Computed values

crystal, space group, functional, result
C3H2AgN3O3, P21/c, r2SCAN+rVV10, C46 11.6 GPa
HfTiPd2Sn2, Pm, r2SCAN, C46 -0.2 GPa
C7H6CdN4S2, P21/c, r2SCAN+rVV10, C46 1.8 GPa
SnNb(PO4)2, C2/m, r2SCAN, C46 -15.4 GPa
Al4SbAs3, P-43m, r2SCAN+rVV10, C11 108 GPa; C12 52.5 GPa; C44 52.5 GPa
Hf3Ni2Pt2As4, Pm, r2SCAN, C46 8.5 GPa
BPSe4, I-4, r2SCAN, C16 -0.6 GPa
Sr3Mg2Cu2Sb4, P-3m1, r2SCAN+rVV10, C11 107 GPa; C12 31.8 GPa; C13 24.5 GPa; C33 74.9 GPa; C44 34.0 GPa; C14 3.8 GPa
Nb8Mn, I4/mmm, r2SCAN, C11 235 GPa; C12 117 GPa; C13 108 GPa; C33 218 GPa; C44 27.0 GPa; C66 26.3 GPa
Ba2BiMgS5, Cmc21, r2SCAN+rVV10, C44 18.8 GPa; C55 27.6 GPa; C66 25.1 GPa
NaReH2Cl8, P-1, r2SCAN+rVV10, C11 23.7 GPa; C12 4.4 GPa; C13 7.6 GPa; C22 22.3 GPa; C23 6.6 GPa; C33 32.4 GPa
C10H13BiCl2O2, P-1, r2SCAN+rVV10, C45 -0.5 GPa; C46 0.1 GPa; C56 0.5 GPa
Rb3ScSb2Te6, C2/m, r2SCAN+rVV10, C46 11.1 GPa
SrTiSi3O9, P-6c2, r2SCAN, C11 191 GPa; C12 66.6 GPa; C13 88.3 GPa; C33 242 GPa; C44 57.8 GPa
BaAl2TiO6, C2/c, r2SCAN, C44 26.1 GPa; C55 47.8 GPa; C66 34.9 GPa; C15 -23.7 GPa; C25 -13.1 GPa; C35 -9.9 GPa
Ti3Rh, Cmcm, r2SCAN, C11 238 GPa; C12 82.3 GPa; C13 115 GPa; C22 230 GPa; C23 126 GPa; C33 222 GPa
Cu2ZnSnSe3S, P1, r2SCAN, C45 -0.3 GPa; C46 -0.7 GPa; C56 0.0 GPa
ZrTiIr2Sb2, Pm, r2SCAN, C44 76.1 GPa; C55 76.9 GPa; C66 68.5 GPa; C15 0.1 GPa; C25 -0.1 GPa; C35 -0.2 GPa
LaBi6O4(PO4)4, P-1, r2SCAN, C45 1.7 GPa; C46 3.3 GPa; C56 1.5 GPa
SrP3, C2/m, r2SCAN, C46 12.6 GPa
Ca3Zn4, Immm, r2SCAN, C44 16.5 GPa; C55 21.0 GPa; C66 28.1 GPa
Ca2VWO6, P21/c, r2SCAN+U, C11 256 GPa; C12 126 GPa; C13 86.3 GPa; C22 260 GPa; C23 86.5 GPa; C33 305 GPa
C6H12N5NaO5, P-1, r2SCAN+rVV10, C24 1.5 GPa; C25 0.3 GPa; C26 1.1 GPa; C34 -8.4 GPa; C35 -12.1 GPa; C36 1.2 GPa
CaLaMo2O8, I-4, r2SCAN+U, C11 172 GPa; C12 97.2 GPa; C13 56.4 GPa; C33 136 GPa; C44 33.0 GPa; C66 31.2 GPa
CaRuCu, Imma, r2SCAN, C44 62.7 GPa; C55 49.9 GPa; C66 39.9 GPa
M'-type GdTaO4, -, r2SCAN, C46 -7.3 GPa
Sr3Cu2Si2, C2/m, r2SCAN, C46 -2.4 GPa
orthoferrite TmFeO3, -, r2SCAN+U, C44 85.7 GPa; C55 89.0 GPa; C66 122 GPa
SrAg2BS4, I-42m, r2SCAN, C11 112 GPa; C12 56.4 GPa; C13 45.0 GPa; C33 76.8 GPa; C44 23.9 GPa; C66 29.2 GPa
NaCu2O2, Pnma, r2SCAN, C44 23.5 GPa; C55 23.3 GPa; C66 53.1 GPa
TiNb2Te6, C2/m, r2SCAN+rVV10, C44 28.2 GPa; C55 16.5 GPa; C66 26.2 GPa; C15 5.4 GPa; C25 4.9 GPa; C35 13.4 GPa
TaFeCo2, P4/mmm, r2SCAN, C11 295 GPa; C12 210 GPa; C13 187 GPa; C33 369 GPa; C44 131 GPa; C66 113 GPa